DFT results

| compound | case | theory | remark | energy barrier to migration along [0 1 0] [eV] |
|---|---|---|---|---|
| θ-Al2O3 | H_i migration, -1 charge state | HSE | this method missed its lab check | 1.29 |